GFN1-xTB (tight binding) gives 2H-SiC in P63mc a unit cell volume (4 atoms) of 45.27 Å³ and a volume per atom of 11.32 Å³.

DFT-PBEsol gives monoclinic Ag$_2$Ni$_2$TeO$_6$ in C2/m a cell volume V of 270.4 Å³ and a number of formula units Z of 2.

MACE-MPA-0 (machine-learned potential) gives alpha-Ga$_2$O$_3$ in R-3c a volume of the unit cell (hexagonal axes) of 298.8 Å³, a number of atoms in the cell of 30 and a volume per atom of 9.960 Å³.

DFT (LDA) gives orthorhombic In$_4$Te$_3$S in Fmm2 a unit cell volume of 896.1 Å³ and a number of formula units Z of 4.

DFT-r2SCAN predicts that Mn2TiS4 in Cm has a unit cell volume of 260.5 Å³ and a number of formula units Z of 2.

SevenNet-l3i5 (machine-learned potential) gives cubic Mg$_6$NPSb$_2$ in Fm-3m a cell volume V of 792.6 Å³ and a number of formula units Z of 4.

r²SCAN+rVV10 gives cubic Cs$_3$TaS$_4$ in I-43m a unit-cell volume of 580.0 Å³ and a number of formula units Z of 2.

DFT-HSE06 gives monoclinic Rb$_2$Zn$_2$O$_3$ in C2/m a cell volume (Z = 2) of 233.8 Å³.

DFT-r2SCAN gives orthorhombic Cs$_3$AsO$_4$ in Fmm2 a unit-cell volume (32 atoms) of 761.9 Å³.

DFT-PBEsol gives orthorhombic Sn$_2$SiGeO$_8$ in Cmmm a cell volume (24 atoms) of 248.2 Å³ and a volume per atom of 10.34 Å³.

DFT-HSE06 gives tetragonal Y$_3$Si$_6$N$_{11}$ in P4bm a volume of the conventional unit cell (40 atoms) of 474.0 Å³.

PET-OMAD-S (machine-learned potential) predicts that orthorhombic Ga$_3$AlAs$_4$ in Pmm2 has a unit cell volume of 182.2 Å³ and a number of atoms in the cell of 8.

rVV10 predicts that monoclinic ZrVS$_3$Se in Pm has a conventional cell volume (Z = 1) of 127.3 Å³ and a volume per atom of 21.21 Å³.

revPBE gives tetragonal SnSi$_5$Ge$_6$ in P-4m2 a volume of the conventional unit cell of 283.5 Å³ and a number of formula units Z of 1.

rigid-ion Morse (force field) predicts that Ba2ZrSnO6 in P4/mmm has a volume of the conventional unit cell of 144.1 Å³, a number of atoms in the cell of 10 and a volume per atom of 14.41 Å³.

PET-OMAD-S (machine-learned potential) predicts that delafossite PdCoO$_2$ has a unit cell volume (hexagonal axes, 12 atoms) of 120.8 Å³.